When NbRu2NiAl2 in No. 38 is calculated with DFT-PBEsol, the volume of the unit cell is 163.5 Å³, the number of atoms in the cell is 12 and the volume per atom is 13.62 Å³. When Zr2CoNi in P21/m is calculated with MACE-MPA-0 (machine-learned potential), the volume of the unit cell is 132.9 Å³ and the number of formula units Z is 2. We ran EAM (force field) on PtAg3 in No. 221 and found that its volume of the unit cell (4 atoms) is 63.72 Å³ and its volume per atom is 15.93 Å³. We ran DFT-PBEsol on MgSc2SnO6 in No. 146 and found that its volume of the unit cell (hexagonal axes) is 344.3 Å³ and its number of atoms in the cell is 30. We ran DFT-r2SCAN on Ta4VC2N3 in No. 156 and found that its volume of the unit cell (10 atoms) is 106.3 Å³ and its volume per atom is 10.63 Å³. We ran optB88-vdW on MnAl5 in P-62m and found that its volume of the unit cell is 86.59 Å³ and its number of formula units Z is 1. When CuSe3Br in No. 53 is calculated with r2SCAN+rVV10, the volume of the unit cell (Z = 4) is 497.4 Å³. When K2BrCl in No. 65 is calculated with DFT-r2SCAN, the volume of the unit cell is 772.9 Å³ and the number of atoms in the cell is 16. We ran vdW-DF3-opt1 on ScPtCuGa in No. 216 and found that its volume of the unit cell is 243.0 Å³ and its number of atoms in the cell is 16. We ran DFT-r2SCAN on lithium aluminum disulfide in No. 155 and found that its volume of the unit cell (hexagonal axes, 36 atoms) is 887.4 Å³ and its volume per atom is 24.65 Å³. When Hf3ZrIr4As4 in No. 215 is calculated with AM05, the volume of the unit cell is 222.7 Å³, the number of formula units Z is 1 and the volume per atom is 18.56 Å³. We ran DFT-PBEsol on Zr3Pt2NiSi3 in No. 156 and found that its volume of the unit cell (9 atoms) is 160.0 Å³. We ran DFT-PBEsol on Co2NiZnN in No. 123 and found that its volume of the unit cell is 50.22 Å³ and its number of atoms in the cell is 5. We ran DFT-HSE06 on lithium nickel oxide in No. 14 and found that its volume of the unit cell (16 atoms) is 131.4 Å³ and its volume per atom is 8.210 Å³. When HfNiP in No. 62 is calculated with DFT-r2SCAN, the volume of the unit cell is 164.3 Å³ and the number of atoms in the cell is 12. We ran PET-OMAD-S (machine-learned potential) on Mg2La4IrRh5Ga8 in No. 42 (remark: doubtful: it relaxed to a cell whose proportions differ from the given one's by over 8%) and found that its volume of the unit cell (80 atoms) is 1520 Å³.